Computed values

the study of a defect in HSE06 (with r2SCAN's lattice and size correction) gives a vacant O site in tetragonal zirconium dioxide an EC − ED (HSE06) of 1.19 eV and a depth of the deepest anion vacancy level from the nearest band edge (HSE06) of 1.19 eV.
the study of a defect in HSE06 (with r2SCAN's lattice and size correction) predicts that the H interstitial in Cu3ScS3 [#148] has an EC − ED (HSE06) of 0.83 eV, an acceptor transition level of the defect above the valence band maximum (HSE06) of 1.23 eV, a HSE06 depth of the defect's deepest level from the nearer band edge of 0.83 eV and a HSE06 ΔE_form(H_i, q = +1) at the top of the valence band with the chemical potential taken from H2 gas of 1.06 eV.
the study of a defect in HSE06 (with r2SCAN+rVV10's lattice and size correction) gives Ga at the Mg position in Mg3TeSe2 [#9] an EC − ED (HSE06) of 0.65 eV, an acceptor transition level of the defect above the valence band maximum (HSE06) of 2.62 eV and a HSE06 depth of the defect's deepest level from the nearer band edge of 0.65 eV.
the study of a defect in HSE06 (with r2SCAN+rVV10's lattice and size correction) gives a vacant Se site in AsPSe3 [#14] an EC − ED (HSE06) of 2.13 eV, an acceptor transition level of the defect above the valence band maximum (HSE06) of 1.88 eV and a depth of the deepest anion vacancy level from the nearest band edge (HSE06) of 0.49 eV.